formula	symmetry	case	functional	result
monoclinic GeIrS	P21/c	for T = 600 K	DFT (r2SCAN)	cubic forces at classical thermal displacements percent of harmonic 18; four phonon percent of heat carrying phonons scattering 5; tunnelling percent of conductivity 1
tetragonal aluminum phosphate	I-4	for T = 300 K	DFT (r2SCAN)	cubic forces at classical thermal displacements percent of harmonic 13
BaCaAlF7	P2/c	at 300 K	DFT (r2SCAN)	cubic forces at classical thermal displacements percent of harmonic 18; four phonon percent of heat carrying phonons scattering 10; tunnelling percent of conductivity 27
cubic strontium scandate	Fd-3m	for T = 300 K	DFT (r2SCAN)	cubic forces at classical thermal displacements percent of harmonic 15; four phonon percent of heat carrying phonons scattering 4; tunnelling percent of conductivity 10
hexagonal CaNb4O11	P6322	for T = 300 K	DFT (r2SCAN)	cubic forces at classical thermal displacements percent of harmonic 13; four phonon percent of heat carrying phonons scattering 17; tunnelling percent of conductivity 53
rhombohedral Y6PtO12	R-3	for T = 600 K	DFT (r2SCAN)	cubic forces at classical thermal displacements percent of harmonic 23; four phonon percent of heat carrying phonons scattering 13; tunnelling percent of conductivity 29
trigonal BaPtTeO6	P312	for T = 300 K	DFT (r2SCAN)	cubic forces at classical thermal displacements percent of harmonic 13; four phonon percent of heat carrying phonons scattering 6; tunnelling percent of conductivity 2
monoclinic Na4PbGe2S6	C2	for T = 300 K	DFT (r2SCAN)	cubic forces at classical thermal displacements percent of harmonic 20; four phonon percent of heat carrying phonons scattering 12; tunnelling percent of conductivity 28
pauflerite (vanadyl sulfate)	-	for T = 600 K	r2SCAN+U	cubic forces at classical thermal displacements percent of harmonic 19
tetragonal Zn2GeSe4	I-42m	for T = 600 K	DFT (r2SCAN)	cubic forces at classical thermal displacements percent of harmonic 26; four phonon percent of heat carrying phonons scattering 17; tunnelling percent of conductivity 4
monoclinic PtSnS4	C2/m	for T = 300 K	r2SCAN+rVV10	cubic forces at classical thermal displacements percent of harmonic 14; four phonon percent of heat carrying phonons scattering 5; tunnelling percent of conductivity 0.00
monoclinic CuPdF4	P21/c	for T = 300 K	r2SCAN+rVV10	cubic forces at classical thermal displacements percent of harmonic 20; four phonon percent of heat carrying phonons scattering 16; tunnelling percent of conductivity 10
monoclinic Cu3GeO2(PO4)2	P21/m	for T = 600 K	DFT (r2SCAN)	cubic forces at classical thermal displacements percent of harmonic 21
InNbO4	Pnc2	at 600 K	DFT (r2SCAN)	cubic forces at classical thermal displacements percent of harmonic 20; four phonon percent of heat carrying phonons scattering 7; tunnelling percent of conductivity 13
CrI3	R-3	at 600 K	r2SCAN+U+rVV10	cubic forces at classical thermal displacements percent of harmonic 25; four phonon percent of heat carrying phonons scattering 14; tunnelling percent of conductivity 7
cubic AlCr5S8	F-43m	for T = 600 K	DFT (r2SCAN)	cubic forces at classical thermal displacements percent of harmonic 24; four phonon percent of heat carrying phonons scattering 7; tunnelling percent of conductivity 4
triclinic InPSeS3	P1	for T = 600 K	r2SCAN+rVV10	cubic forces at classical thermal displacements percent of harmonic 23; four phonon percent of heat carrying phonons scattering 21; tunnelling percent of conductivity 5
AlO(OH)	Pmn21	at 300 K	DFT (r2SCAN)	cubic forces at classical thermal displacements percent of harmonic 13; four phonon percent of heat carrying phonons scattering 5; tunnelling percent of conductivity 1
monoclinic BaPd2S4	P21/m	for T = 300 K	DFT (r2SCAN)	cubic forces at classical thermal displacements percent of harmonic 18; four phonon percent of heat carrying phonons scattering 8; tunnelling percent of conductivity 5
chalcopyrite copper aluminum ditelluride	-	for T = 300 K	r2SCAN+rVV10	cubic forces at classical thermal displacements percent of harmonic 21; four phonon percent of heat carrying phonons scattering 17; tunnelling percent of conductivity 1
monoclinic Cs2KBP2	C2/m	for T = 300 K	r2SCAN+rVV10	cubic forces at classical thermal displacements percent of harmonic 23
orthorhombic SrMnO(BO3)	Pnma	for T = 300 K	r2SCAN+U	cubic forces at classical thermal displacements percent of harmonic 14; four phonon percent of heat carrying phonons scattering 11; tunnelling percent of conductivity 12
monoclinic Ba3OSe2	C2/c	for T = 300 K	r2SCAN+rVV10	cubic forces at classical thermal displacements percent of harmonic 21; four phonon percent of heat carrying phonons scattering 15; tunnelling percent of conductivity 37
rhombohedral MgMnIn4S8	R3m	for T = 600 K	DFT (r2SCAN)	cubic forces at classical thermal displacements percent of harmonic 27; four phonon percent of heat carrying phonons scattering 14; tunnelling percent of conductivity 12
orthorhombic ZnScGaO4	Imma	for T = 600 K	DFT (r2SCAN)	cubic forces at classical thermal displacements percent of harmonic 23; four phonon percent of heat carrying phonons scattering 9; tunnelling percent of conductivity 12
tetragonal ZnBeSe2	I-42d	for T = 600 K	DFT (r2SCAN)	cubic forces at classical thermal displacements percent of harmonic 26; four phonon percent of heat carrying phonons scattering 15; tunnelling percent of conductivity 2
trigonal GST	-	for T = 300 K	r2SCAN+rVV10	cubic forces at classical thermal displacements percent of harmonic 20; four phonon percent of heat carrying phonons scattering 11; tunnelling percent of conductivity 8
orthorhombic Sc2Se2S	Immm	for T = 600 K	DFT (r2SCAN)	cubic forces at classical thermal displacements percent of harmonic 25; four phonon percent of heat carrying phonons scattering 13; tunnelling percent of conductivity 6
tetragonal SrMnAsF	P4/nmm	for T = 600 K	DFT (r2SCAN)	cubic forces at classical thermal displacements percent of harmonic 29; four phonon percent of heat carrying phonons scattering 13; tunnelling percent of conductivity 5
monoclinic LiAlAs2O7	C2	for T = 600 K	DFT (r2SCAN)	cubic forces at classical thermal displacements percent of harmonic 20; four phonon percent of heat carrying phonons scattering 23; tunnelling percent of conductivity 31
monoclinic Na3Y2ScSe6	C2/m	for T = 300 K	r2SCAN+rVV10	cubic forces at classical thermal displacements percent of harmonic 19; four phonon percent of heat carrying phonons scattering 11; tunnelling percent of conductivity 8
wolframite-type nickel molybdate	-	for T = 600 K	r2SCAN+U	cubic forces at classical thermal displacements percent of harmonic 20; four phonon percent of heat carrying phonons scattering 10; tunnelling percent of conductivity 14